Computed values

Y4GeAsS2 (P2/m) by r2SCAN -> color coordinate L* 62, redness (a*) 1, b* value 0.00, C* 2
rhombohedral SrCuAu4Sn2 intermetallic (R-3m) by r2SCAN -> volume-specific absorption cross-section σ_abs/V of a small sphere in H₂O (400–700 nm) 18 μm²/μm³, volume-specific absorption cross-section σ_abs/V of a small sphere in H₂O (700–1350 nm) 2.8 μm²/μm³
monoclinic SrNb2O6, O_i, defect formation energy minimized over growth conditions by r2SCAN with HSE06 band edges -> formation energy in the +4 charge state with the Fermi level at the valence band maximum -1.16 eV, formation energy in the +1 charge state with the Fermi level at the valence band maximum 0.98 eV, formation energy in the 0 charge state with the Fermi level at the valence band maximum 2.24 eV, formation energy in the -2 charge state with the Fermi level at the valence band maximum 7.43 eV
orthorhombic calcium lanthanum aluminum oxide (CaLaAl3O7) (Cmm2) by r2SCAN -> average phonon frequency of the Ca atoms 187 cm⁻¹, average phonon frequency of the La atoms 130 cm⁻¹, average phonon frequency of the Al atoms 492 cm⁻¹, average phonon frequency of the O atoms 457 cm⁻¹
triclinic CuTi8O10(O2)(SO4)7 (P1) by r2SCAN -> mean atomic volume 13.1 Å³ per atom
orthorhombic cesium silver neptunium sulfide (CsAgNpS3) (Cmcm) by r2SCAN+rVV10 -> ΔE_f -1.47 eV atom⁻¹
tetragonal lanthanum copper oxide (LaCu2O4) (I41/a), (211) facet, top layer O, then LaO and, on the other side, top layer Cu, then O by r2SCAN -> surface energy γ̄ (mean of top and bottom surfaces) 1.09 J/m², average of the principal surface stresses (mean of both faces, tension positive) 2.1 N/m
In(101)/La-terminated La2SiO5(010) (X1 oxyorthosilicate type) interface by r2SCAN+rVV10 -> interfacial distance 2.47 angstrom